Computed values

formula & symmetry & system & method & remark & result \\
\hline
W3MoSe4S4 & P3m1, trigonal & at 600 kelvin & r2SCAN+rVV10 & - & median speed (heat carriers along the worst direction) 1.3 km/s; median lifetime (heat carriers along the worst direction) 100 ps \\
SrPtGeSi2 & I4mm, tetragonal & - & r2SCAN & - & colour CIELAB (L*) 74; colour CIELAB (a*) 3; colour CIELAB (b*) 0.00; colour CIELAB (C*) 3 \\
Rb2ThSnTe4 & P2/m, monoclinic & - & r2SCAN + spin-orbit coupling & - & valence spin splitting 0.00 meV; valence spin splitting coefficient α 0.00 eV Å; conduction spin splitting 0.00 meV; conduction spin splitting coefficient α 0.00 eV Å \\
BaAgSF & P4/nmm & N on S's site & r2SCAN with HSE06 band edges & - & emission width at 300 K (hole capture at charge -1) 0.48 eV \\
HfZrO4 & Cmmm, orthorhombic & Zr_i center & HSE06 & further charges may be stable & transition level above valence band (0/-1) 4.84 eV; transition level below conduction band (0/-1) 0.47 eV; transition level above valence band (-1/-2) 4.89 eV; transition level below conduction band (-1/-2) 0.41 eV; transition level above valence band (-2/-3) 5.08 eV; transition level below conduction band (-2/-3) 0.23 eV \\
Si2N2O (100) (Cmc21) covered by NbIr3 (111) (Pm-3m) & - & - & r2SCAN+rVV10 & - & shortest distance across 2.02 Å \\
Cu2CrSe4 & I-42m, tetragonal & at 300 kelvin & r2SCAN+rVV10 & - & lattice thermal conductivity (a) 6.2 W/(m K); lattice thermal conductivity (b) 6.2 W/(m K); lattice thermal conductivity (c) 1.4 W/(m K) \\
ZnTe & - & Ta_i center & r2SCAN+rVV10 with HSE06 band edges & - & unpaired electrons (charge +2) 3; unpaired electrons (charge +1) 2; unpaired electrons (charge 0) 1; unpaired electrons (charge -1) 0.00 \\